* 1T-SnS$_{2}$: PBE0@PBE calculated E$_{g}$ (direct) 3.253 eV [experimental value: smallest direct gap = 2.88 eV (CdI2 type, single crystal, forbidden direct transitions, optical absorption)]
* Cd$_{2}$STe (P3m1): HSE06+D3(BJ) calculated E$_{g}$ (direct) 0.905 eV
* GaB$_{5}$N$_{4}$P$_{2}$ (Cm), P = 0.5 GPa: GFN1-xTB (tight binding) (remark: doubtful: the gap is so narrow that the bands may be crossed or inverted) calculated E$_{g}$ (direct) 0.476 eV
* zinc-blende BeS, -1.5% uniaxial strain parallel to [111]: GW (G₀W₀@PBE) calculated E$_{g}$ (direct) 7.148 eV
* ZnO: mBJ calculated E$_{g}$ (direct) 2.587 eV [experimental value: band gap = 3.4 eV (wurtzite, 300 K)]
* GaAl$_{3}$PAs$_{3}$ (R3m), (11$\bar{2}$0) facet, film thickness 4.0 Å: PBE+D3(BJ) calculated E$_{g}$ (direct) 2.128 eV
* AgInPBr (I2$_{1}$2$_{1}$2$_{1}$): HSEsol calculated E$_{g}$ (direct) 1.268 eV
* zinc-blende ZnS (F$\bar{4}$3m), +0.8% (001) biaxial strain: r2SCAN calculated E$_{g}$ (direct) 2.643 eV [experimental value: unstrained ZnS (zincblende, F-43m): band gap = 3.8 eV (direct)]
* HfPtS$_{4}$ (P2/m): PBE0 calculated E$_{g}$ (direct) 2.552 eV
* antifluorite Li2Se (Fm-3m), -2% biaxial strain in the (111) plane: PBE+D3(BJ) calculated E$_{g}$ (direct) 3.769 eV
* B$_{2}$AlSb$_{3}$ (C222$_{1}$): HSE06@PBE calculated E$_{g}$ (direct) 0.893 eV
* GeBiSbTe4 (R3m), isolated sheet, 1L: vdW-DF calculated E$_{g}$ (direct) 0.663 eV [experimental value: bulk GeBiSbTe4 (trigonal, R-3m): band gap = 0.2 eV]
* GaAlN$_{2}$ (P4/mmm), P = 5 GPa: GLLB-SC calculated E$_{g}$ (direct) 3.649 eV
* AlN, film with its surfaces parallel to the (110) planes, t ≈ 11 Å, outermost Al atoms replaced with B: HSE06@PBE calculated E$_{g}$ (direct) 2.728 eV
* AlAs, +1% (111) biaxial strain: GW (G₀W₀@PBEsol) calculated E$_{g}$ (direct) 2.680 eV [experimental value: unstrained AlAs (F-43m): smallest direct gap = 2.9 eV (300 K)]
* GaSb, -1% uniaxial strain parallel to [001]: LAK calculated E$_{g}$ (direct) 0.155 eV [experimental value: unstrained GaSb (zinc blende, F-43m): band gap = 0.73 eV (300 K, direct)]